Calculated properties

## hexagonal N3 Ta2 V1 (space group P-6)
PET-OMat-S (machine-learned potential) results
unit cell volume: 65.01 Å³
number of atoms in the cell: 6
volume per atom: 10.83 Å³

## hexagonal Al2 Mg3 N4 (space group P63/mmc)
HSE06 results
unit cell volume: 204.8 Å³
number of formula units Z: 2

## Ni2Mn5O12 (space group C2/m)
PBE results
unit cell volume: 408.1 Å³
number of atoms in the cell: 38
volume per atom: 10.74 Å³

## MoS3 (space group Imma)
LDA results
unit cell volume: 288.6 Å³
number of formula units Z: 4